With MACE-MPA-0 (machine-learned potential), we obtain for L12-ordered Fe3Pt a volume of the conventional unit cell of 52.34 Å³ and a number of atoms in the cell of 4.